First-principles data

Within DFT (PBEsol), hexagonal Cu1 Mg2 [P6222, No. 180] is found to have a volume of the unit cell of 317.4 Å³, a number of atoms in the cell of 18 and a volume per atom of 17.64 Å³.
trigonal Al1 Ga2 N4 Sc1 [P3m1, No. 156] was studied in PET-OMAD-S (machine-learned potential), where its volume of the unit cell equals 94.67 Å³ and its number of formula units Z equals 1.
rhombohedral In2 Ti3 [R-3m, No. 166] was studied in MACE-MPA-0 (machine-learned potential), where its volume of the unit cell (hexagonal axes, Z = 3) equals 280.3 Å³ and its volume per atom equals 18.69 Å³.
orthorhombic Hf1 Ni2 Ru4 Zn1 [Amm2, No. 38] was studied in HSE06 hybrid DFT, where its volume of the unit cell (16 atoms) equals 217.6 Å³ and its volume per atom equals 13.60 Å³.
monoclinic As1 Nb1 Te1 [C2/m, No. 12] was studied in r2SCAN meta-GGA, where its volume of the unit cell (Z = 4) equals 256.2 Å³ and its volume per atom equals 21.35 Å³.
NbGa2 [Pnma] was studied in r2SCAN meta-GGA, where its volume of the unit cell (12 atoms) equals 193.0 Å³.
Within PET-OMAD-S (machine-learned potential), trigonal Al1 In5 N6 [P31m, No. 157] is found to have a volume of the unit cell of 174.5 Å³ and a number of formula units Z of 1.
Within LAK, MoFe2Al [I4/mmm] (remark: doubtful: it relaxed to a cell whose proportions differ from the given one's by over 8%) is found to have a volume of the unit cell of 111.9 Å³, a number of atoms in the cell of 8 and a volume per atom of 13.98 Å³.
rhombohedral Se2 Sn1 Zn1 [R-3m, No. 166] was studied in DFT (PBE), where its volume of the unit cell (hexagonal axes) equals 286.0 Å³, its number of atoms in the cell equals 12 and its volume per atom equals 23.83 Å³.
orthorhombic Si1 V5 [Cmmm, No. 65] was studied in HSE12s, where its volume of the unit cell equals 153.3 Å³ and its number of formula units Z equals 2.
Mn9Al [P4/nmm] was studied in r2SCAN meta-GGA, where its volume of the unit cell (20 atoms) equals 295.6 Å³.
cubic Ni1 V2 [Fm-3m, No. 225] was studied in DFT (PBEsol), where its volume of the unit cell equals 167.5 Å³ and its number of atoms in the cell equals 12.
Pt5Zn [C2/m] was studied in r2SCAN meta-GGA, where its volume of the unit cell equals 179.7 Å³ and its number of atoms in the cell equals 12.
Within r2SCAN meta-GGA, tetragonal Cu4 Pd1 [I4/m, No. 87] is found to have a volume of the unit cell (10 atoms) of 122.0 Å³.
Within HSE06 hybrid DFT, tetragonal C1 In2 O1 [I-42d, No. 122] is found to have a volume of the unit cell of 260.6 Å³, a number of formula units Z of 4 and a volume per atom of 16.29 Å³.
B1 CaS was studied in DFT (PBEsol), where its volume of the unit cell (8 atoms) equals 178.6 Å³ and its volume per atom equals 22.32 Å³.
Within AM05, hexagonal N2 W1 [P63/mmc, No. 194] is found to have a volume of the unit cell (6 atoms) of 56.69 Å³.
orthorhombic Ge1 Si2 Ti2 Zr1 [Cmmm, No. 65] was studied in r²SCAN+rVV10, where its volume of the unit cell (12 atoms) equals 193.3 Å³ and its volume per atom equals 16.11 Å³.
Within r²SCAN+rVV10, KLiReBr6 [P-31c] is found to have a volume of the unit cell of 554.0 Å³, a number of atoms in the cell of 18 and a volume per atom of 30.78 Å³.
cubic I2 K1 Rb1 [Fm-3m, No. 225] was studied in r²SCAN+rVV10, where its volume of the unit cell equals 639.5 Å³ and its number of formula units Z equals 4.
TaCuCo2 [P4/mmm] was studied in SevenNet-0 (machine-learned potential) (remark: doubtful: it relaxed to a cell whose proportions differ from the given one's by over 8%), where its volume of the unit cell equals 49.55 Å³, its number of atoms in the cell equals 4 and its volume per atom equals 12.39 Å³.
Si3Ge [P-4m2] was studied in r2SCAN meta-GGA, where its volume of the unit cell (4 atoms) equals 82.91 Å³.
CsBiSSe [R3m] was studied in HSE06 hybrid DFT, where its volume of the unit cell (hexagonal axes, Z = 3) equals 387.3 Å³ and its volume per atom equals 32.28 Å³.
rhombohedral C3 Fe6 N2 [R-3m, No. 166] was studied in DFT (PBEsol), where its volume of the unit cell (hexagonal axes, 33 atoms) equals 293.3 Å³.